Calculated properties

## Fe4Ga in I4/m, #87
r²SCAN results
cell volume (Z = 2): 121.7 Å³

## NiV in Pm-3m, #221
vdW-DF2 results
cell volume (Z = 1): 26.23 Å³

## MoOsBe4 in F-43m, #216
r²SCAN results
cell volume (24 atoms): 236.6 Å³

## BaZrAl8 in C2/m, #12
PET-OMat-S (machine-learned potential) results
cell volume: 419.3 Å³
number of atoms in the cell: 20